DFT results

| Crystal | Space group | Functional | Result |
|---|---|---|---|
| CuAt | No. 216 | PBEsol+SOC | volume of the conventional unit cell 237.0 Å³; number of formula units Z 4 |
| SnSrSe$_{2}$ | No. 123 | PBE | volume of the conventional unit cell (Z = 1) 118.7 Å³ |
| HfPtSi | P63mc | PBEsol | volume of the conventional unit cell 99.29 Å³; number of formula units Z 2 |
| rock-salt cuprous hydride | - | PBEsol | volume of the conventional unit cell 56.09 Å³; number of formula units Z 4 |
| InScN$_{2}$ | No. 2 | PBE | volume of the conventional unit cell 197.0 Å³; number of formula units Z 4 |
| Cu$_{3}$CsO$_{2}$ | No. 164 | r2SCAN+rVV10 | volume of the conventional unit cell (6 atoms) 120.9 Å³; volume per atom 20.15 Å³ |
| PbCu$_{6}$O$_{5}$ | No. 107 | WC | volume of the conventional unit cell (Z = 2) 284.9 Å³ |
| V$_{2}$NbTaO$_{10}$ | No. 6 | PET-OMat-S+D3(BJ) (machine-learned potential) | volume of the conventional unit cell 176.8 Å³; number of formula units Z 1 |
| bismuth(III) oxybromide (BiOBr) | No. 62 | r2SCAN+rVV10 | volume of the conventional unit cell 260.6 Å³; number of atoms in the cell 12 |
| ScIn2S4Br | C2/m | PBEsol | volume of the conventional unit cell (16 atoms) 353.0 Å³ |
| yttrium oxide iodide (YOI) | No. 166 | r2SCAN+D3(BJ)-ATM | volume of the conventional unit cell (hexagonal axes) 425.5 Å³; number of atoms in the cell 18 |
| W$_{3}$TaN$_{4}$ | No. 187 | PBEsol | volume of the conventional unit cell (Z = 1) 81.58 Å³; volume per atom 10.20 Å³ |
| Mg2ZnWO6 | R3 | HSE06 | volume of the conventional unit cell (hexagonal axes) 319.5 Å³; number of formula units Z 3 |
| thorium hexaboride (ThB$_{6}$) | No. 221 | r2SCAN | volume of the conventional unit cell (7 atoms) 69.37 Å³ |
| zinc-blende gallium(III) antimonide | No. 216 | PBEsol+D3(BJ) | volume of the conventional unit cell 225.0 Å³; number of formula units Z 4 |
| La6In2N | Fm-3m | PBEsol | volume of the conventional unit cell (36 atoms) 1028 Å³ |
| Co$_{2}$MgO$_{3}$ | No. 65 | r2SCAN+U | volume of the conventional unit cell (24 atoms) 229.2 Å³; volume per atom 9.550 Å³ |
| Ir$_{2}$ThCa$_{2}$ | No. 139 | r2SCAN | volume of the conventional unit cell 257.2 Å³; number of formula units Z 2; volume per atom 25.72 Å³ |
| Ba2TeO5 | Pnma | r2SCAN | volume of the conventional unit cell (32 atoms) 496.3 Å³ |
| SnBa$_{4}$P | No. 123 | r2SCAN | volume of the conventional unit cell (6 atoms) 259.5 Å³ |
| In$_{2}$GeTe | No. 122 | r2SCAN | volume of the conventional unit cell (Z = 4) 524.0 Å³ |
| TaCo4Si5 | P4/mmm | PET-OMat-S (machine-learned potential) | volume of the conventional unit cell 117.2 Å³; number of formula units Z 1 |
| Al$_{4}$B$_{2}$N$_{3}$P$_{3}$ | No. 156 | rev-vdW-DF2 | volume of the conventional unit cell (12 atoms) 148.9 Å³ |
| NbRuO$_{4}$ | No. 109 | r2SCAN | volume of the conventional unit cell (Z = 4) 268.1 Å³ |
| MnP-type palladium monosilicide | - | PET-MAD-S 1.6 (machine-learned potential) | volume of the conventional unit cell (8 atoms) 117.9 Å³ |
| platinum monosilicide (PtSi) | No. 198 | WC | volume of the conventional unit cell 119.1 Å³; number of formula units Z 4 |
| Mg4Pd3Cd | R-3m | PET-OMat-S (machine-learned potential) | volume of the conventional unit cell (hexagonal axes, Z = 3) 414.6 Å³ |
| Zn$_{2}$SrRb$_{2}$S$_{4}$ | No. 12 | r2SCAN | volume of the conventional unit cell 479.1 Å³; number of formula units Z 2 |
| SrCd2O3 | P-3m1 | LDA | volume of the conventional unit cell 81.06 Å³; number of formula units Z 1; volume per atom 13.51 Å³ |
| famatinite Cu$_{3}$SbS$_{4}$ | - | r2SCAN | volume of the conventional unit cell (Z = 2) 309.8 Å³; volume per atom 19.37 Å³ |
| silicon(IV) oxide (SiO$_{2}$) | No. 19 | BKS (force field) | volume of the conventional unit cell (Z = 4) 158.1 Å³ |
| ordered In$_{0.125}$Ga$_{0.875}$As | No. 156 | PET-MAD-S 1.6+D3(BJ) (machine-learned potential) | volume of the conventional unit cell (16 atoms) 370.4 Å³; volume per atom 23.15 Å³ |